1. ScSb3Se4TeS in Pm: HSE06+D3(BJ) cell volume V 253.2 Å³, number of atoms in the cell 10
2. AsOF in P21: DFT-LDA cell volume V 90.53 Å³, number of formula units Z 2
3. InGa2AsBi2 in Cm: PET-OMAD-S (machine-learned potential) cell volume V (Z = 2) 362.9 Å³
4. Sn2GeSiO8 in P2/m: revPBE+D3(BJ) cell volume V (12 atoms) 126.6 Å³
5. Nb-Mo compound Nb3Mo5 in Fmmm: r2SCAN+SOC cell volume V (Z = 4) 524.3 Å³, volume per atom 16.38 Å³
6. copper tin sulfide (Cu4SnS5) in I-4: r²SCAN cell volume V (Z = 2) 375.8 Å³
7. Sr2TaP2 in Ibam: r²SCAN cell volume V (Z = 4) 519.2 Å³, volume per atom 25.96 Å³
8. Ni2TiIn in Fm-3m: RPBE cell volume V 236.5 Å³, number of formula units Z 4
9. K2SbF5 (potassium pentafluoroantimonate(III)) in Cmcm: r²SCAN cell volume V (32 atoms) 541.1 Å³
10. PdNi3Ti2Si2Ge2 in C2: GGA-PBEsol cell volume V 274.9 Å³, number of formula units Z 2
11. indium gallium vanadium antimonide (In2GaV2Sb5) in Imm2: GGA-PBE cell volume V (20 atoms) 649.2 Å³
12. InMgSiN3 in C2221: r²SCAN cell volume V (24 atoms) 289.4 Å³
13. Hf-Co-Cu-Al compound HfCoCuAl in Pmm2: r²SCAN cell volume V 57.13 Å³, number of atoms in the cell 4
14. potassium silver telluride (KAgTe) in P-62m: SevenNet-l3i5 (machine-learned potential) cell volume V 259.7 Å³, number of atoms in the cell 9
15. C24H15F6O8AsS8 in P-1: HSE06+D3 cell volume V 730.4 Å³, number of atoms in the cell 62
16. Na4O(OH)2 in I4/mmm: r2SCAN+rVV10 cell volume V 225.7 Å³, number of atoms in the cell 18
17. layered hexagonal AlN in P63/mmc: DFT-LDA cell volume V 37.91 Å³, number of formula units Z 2, volume per atom 9.478 Å³
18. copper cadmium tin oxide (CuCdSn2O6) in R3: MACE-MPA-0 (machine-learned potential) cell volume V (hexagonal axes) 378.7 Å³, number of formula units Z 3
19. ordered Ge0.5SiSn0.5C in P3m1: r²SCAN cell volume V 93.41 Å³, number of atoms in the cell 6
20. Ba-Pt-Ga compound BaPt2Ga2 in P21/c: r²SCAN cell volume V 458.0 Å³, number of formula units Z 4
21. indium aluminum phosphide (In3Al2P5) in I-4m2: PBEsol+D3(BJ) cell volume V 453.7 Å³, number of formula units Z 2
22. indium nickel antimonide (InNiSb2) in P-4m2: GGA-PBE cell volume V 117.3 Å³, number of formula units Z 1
23. Al3BN4 in P-43m: GGA-PBEsol cell volume V 73.83 Å³, number of formula units Z 1, volume per atom 9.229 Å³
24. Al-Zn compound Al5Zn in P-6m2: optB86b-vdW cell volume V 98.07 Å³, number of atoms in the cell 6
25. lithium hafnium nitride (Li9Hf27N32) in R-3m: r²SCAN cell volume V (hexagonal axes, Z = 3) 2252 Å³
26. calcium platinum gallium oxide (Ca2PtGaO6) in R-3: GGA-PBEsol cell volume V (hexagonal axes) 336.4 Å³, number of formula units Z 3
27. CaOHF in P213: PBE0 cell volume V 185.9 Å³, number of formula units Z 4
28. LaScPt2Zn in I-4m2: r2SCAN+SOC cell volume V 207.8 Å³, number of formula units Z 2, volume per atom 20.78 Å³
29. Sc-Pt-Zn compound ScPt3Zn2 in P4/mmm: r²SCAN cell volume V 90.78 Å³, number of formula units Z 1
30. Nb-W compound Nb5W2 in R-3m: r²SCAN cell volume V (hexagonal axes) 362.7 Å³, number of formula units Z 3
31. BAsO3Se in P-1: r2SCAN+rVV10 cell volume V 1070 Å³, number of atoms in the cell 72
32. SiC (silicon carbide) in R3m: MACE-MPA-0 (machine-learned potential) cell volume V (hexagonal axes, Z = 12) 256.7 Å³